{"formula": "AlBAs2", "sg": "R3m, #160", "case": "10 GPa", "xc": "HSE06 hybrid DFT", "calculated smallest direct gap [eV]": 1.578}
{"formula": "MgLaNi2Ga2", "sg": "C2/m", "xc": "vdW-DF3-opt2", "electronic density of states near the Fermi level (within about 0.4 eV) [states/eV per atom]": 0.646}
{"formula": "orthorhombic AlGaN2(010) [wurtzite (10-10)] with a cubic YN(100) overlayer", "xc": "r2SCAN+rVV10", "work of separation W_sep [J m-2]": 1.43, "shortest nearest-neighbour distance across the interface [Å]": 2.08, "interface dipole (ID) [eV]": -1.78}
{"formula": "Sn3Bi2Se6", "sg": "R-3m, #166", "xc": "r2SCAN+rVV10", "maximum phonon wavenumber [1/cm]": 175, "first moment of the normalized phonon density of states [1/cm]": 95, "θ_D (from mean phonon frequency) [K]": 183, "maximum phonon gap [1/cm]": 0, "vibrational energy at 0 K [meV/atom]": 17.7, "specific heat at constant volume at 298 K [J g⁻¹ K⁻¹]": 0.216}
{"formula": "Li5AgHg3Sb4", "sg": "P-4m2", "xc": "r2SCAN+rVV10", "net magnetic moment μ [μB/atom]": 0.00}
{"formula": "Ta2PdS5", "sg": "Cmcm", "xc": "r2SCAN+rVV10", "Ta-site V_zz [×10²¹ V/m²]": 7.00, "tantalum electric field gradient (EFG) asymmetry parameter": 0.86, "absolute value of the nuclear quadrupole coupling constant of tantalum [MHz]": 537, "highest ν_NQR(Ta) [MHz]": 106}
{"formula": "GeSeS", "sg": "Pmm2, #25", "case": "CB electrons", "xc": "r2SCAN+SOC", "remark": "The undoped crystal's own electrons and holes change the coefficient by 10 μV/K or more up to 10¹⁹ per cm³ at 600 K and up to 10¹⁹ at 900 K, and the second set's often at heavier doping and lower temperature too. Those values hang on the gap, and on giving electrons and holes the same relaxation time. r2SCAN usually makes a gap too narrow. HSE06 gives these bands a gap of 0.92 eV", "Seebeck coefficient S at T = 900 K and doping concentration 1e+18 cm⁻³ [uV/K]": -101, "Seebeck coefficient S at T = 900 K and doping concentration 1e+19 cm⁻³ [uV/K]": -163, "Seebeck coefficient S at T = 900 K and doping concentration 1e+20 cm⁻³ [uV/K]": -204, "Seebeck coefficient S at T = 900 K and doping concentration 1e+21 cm⁻³ [uV/K]": -92}
{"formula": "Sc(10-10)/1L-α-In2Se3 (tetrahedral In down)", "xc": "r2SCAN+rVV10", "remark": "the sheet didn't stay whole", "unrelaxed work of separation W_sep [J m-2]": 7.42, "interfacial spacing [Å]": 0.509, "contact work function [eV]": 3.67, "shift of the vacuum level caused by the 2D overlayer [eV]": 1.63}
{"formula": "amorphous SiO2/largely crystalline HfO2 with an oxide layer of 75% Ga and 25% Pr", "xc": "r2SCAN with HSE06's opening", "remark": "a learned potential made the glass; 4f levels left out", "calculated slab band-gap energy [eV]": 4.915}
{"formula": "PtLa2S", "sg": "R-3m, #166", "xc": "DFT-LDA", "V/N [Å³ per atom]": 25.4}
{"formula": "NbTa4HfC6", "sg": "P3m1, #156", "xc": "DFT (PBEsol)", "E_form [eV atom⁻¹]": -0.74}
{"formula": "Sc7S", "sg": "Cmcm, #63", "xc": "r2SCAN meta-GGA", "bulk modulus K [GPa]": 65}
{"formula": "SnZrPb2O6", "sg": "Pmm2, #25", "xc": "AM05", "calculated band gap [eV]": 2.76}
{"formula": "tetragonal HfSiS(001) with a bcc Mo(100) overlayer", "xc": "r2SCAN+rVV10", "work of separation W_sep [J m-2]": 2.36, "shortest nearest-neighbour distance across the interface [Å]": 2.34, "contact potential [eV]": -0.83}
{"formula": "Ir3Fe9B4", "sg": "Pm, #6", "xc": "r2SCAN meta-GGA", "V/N [Å³ per atom]": 10.6}
{"formula": "ZnNi2Ba", "sg": "R-3m, #166", "xc": "r2SCAN meta-GGA", "E_form [eV atom⁻¹]": -0.14}